DFT results

compound	symmetry	functional	unit cell volume [Å³]	number of atoms in the cell
NiPdSi	P4/nmm	DFT (r2SCAN)	75.42	6